Calculations on CaLa$_2$HfP$_4$ (space group P2/m, monoclinic) with r2SCAN yield a λ$_{dip}$ (reflectance) of 450 nm and a R$_{min}$ at the reflectivity dip of 33 %.

Calculations on Zr$_2$TcIr (space group Fm$\bar{3}$m, cubic) with r2SCAN yield a λ$_{dip}$ (reflectance) of 480 nm and a R$_{min}$ at the reflectivity dip of 51 %.

Calculations on Sr$_2$PdAu$_4$Ge$_3$ (space group P$\bar{4}$m2, tetragonal) with r2SCAN yield a λ$_{dip}$ (reflectance) of 720 nm and a R$_{min}$ at the reflectivity dip of 49 %.

With r2SCAN, we obtain for Y$_2$Ni$_2$SiC (space group Immm, orthorhombic) a λ$_{dip}$ (reflectance) of 690 nm and a R$_{min}$ at the reflectivity dip of 40 %.

Calculations on CaPd4Sn12 (space group Im-3) with r2SCAN yield a λ$_{dip}$ (reflectance) of 670 nm and a R$_{min}$ at the reflectivity dip of 63 %.

With r2SCAN, we obtain for Ba$_3$Ir$_4$Ge$_4$ (space group I$\bar{4}$3m, cubic) a λ$_{dip}$ (reflectance) of 500 nm and a R$_{min}$ at the reflectivity dip of 37 %.

With r2SCAN, we obtain for NbMo (space group Pm$\bar{3}$m, cubic) a λ$_{dip}$ (reflectance) of 530 nm and a R$_{min}$ at the reflectivity dip of 53 %.

With r2SCAN, we obtain for Ca$_2$ScZrAs$_4$ (space group P2/m, monoclinic) a λ$_{dip}$ (reflectance) of 410 nm and a R$_{min}$ at the reflectivity dip of 25 %.

With r2SCAN, we obtain for Sc$_4$Rh$_5$Cu (space group P4/mmm, tetragonal) a λ$_{dip}$ (reflectance) of 430 nm and a R$_{min}$ at the reflectivity dip of 37 %.

With r2SCAN, we obtain for BaPd3As (space group P4/nmm) a λ$_{dip}$ (reflectance) of 450 nm and a R$_{min}$ at the reflectivity dip of 37 %.

With r2SCAN, we obtain for CaScMg$_2$ (space group P4/mmm, tetragonal) a λ$_{dip}$ (reflectance) of 650 nm and a R$_{min}$ at the reflectivity dip of 50 %.

With r2SCAN, we obtain for ErPdSn (space group P-62m) a λ$_{dip}$ (reflectance) of 470 nm and a R$_{min}$ at the reflectivity dip of 41 %.

With r2SCAN, we obtain for NaRh2O4 (space group Pnma) a λ$_{dip}$ (reflectance) of 700 nm and a R$_{min}$ at the reflectivity dip of 20 %.

Calculations on ScZrPd$_2$ (space group Cmcm, orthorhombic) with r2SCAN yield a λ$_{dip}$ (reflectance) of 390 nm and a R$_{min}$ at the reflectivity dip of 33 %.

With r2SCAN, we obtain for Hf$_2$BTe (space group R$\bar{3}$m, rhombohedral) a λ$_{dip}$ (reflectance) of 550 nm and a R$_{min}$ at the reflectivity dip of 35 %.

With r2SCAN, we obtain for ZrRuAl$_3$ (space group Pm$\bar{3}$m, cubic) a λ$_{dip}$ (reflectance) of 520 nm and a R$_{min}$ at the reflectivity dip of 45 %.

Calculations on Ca$_5$Pt$_2$Sn$_5$ (space group C2/m, monoclinic) with r2SCAN yield a λ$_{dip}$ (reflectance) of 620 nm and a R$_{min}$ at the reflectivity dip of 38 %.

Calculations on YAlGe (space group Cmcm, orthorhombic) with r2SCAN yield a λ$_{dip}$ (reflectance) of 540 nm and a R$_{min}$ at the reflectivity dip of 51 %.

Calculations on CaRuSn$_4$ (space group I4/mcm, tetragonal) with r2SCAN yield a λ$_{dip}$ (reflectance) of 520 nm and a R$_{min}$ at the reflectivity dip of 41 %.

With r2SCAN, we obtain for AcMg$_2$Pt (space group Cmcm, orthorhombic) a λ$_{dip}$ (reflectance) of 610 nm and a R$_{min}$ at the reflectivity dip of 56 %.

Calculations on Sc$_5$RhCu$_4$ (space group P4/mmm, tetragonal) with r2SCAN yield a λ$_{dip}$ (reflectance) of 460 nm and a R$_{min}$ at the reflectivity dip of 29 %.

With r2SCAN+rVV10, we obtain for Ba2La4Sb3O2 (space group I4/mmm) a λ$_{dip}$ (reflectance) of 620 nm and a R$_{min}$ at the reflectivity dip of 23 %.

With r2SCAN, we obtain for HfBe$_5$ (space group P6/mmm, hexagonal) a λ$_{dip}$ (reflectance) of 440 nm and a R$_{min}$ at the reflectivity dip of 46 %.

Calculations on ScMg$_2$ (space group I4/mmm, tetragonal) with r2SCAN yield a λ$_{dip}$ (reflectance) of 520 nm and a R$_{min}$ at the reflectivity dip of 50 %.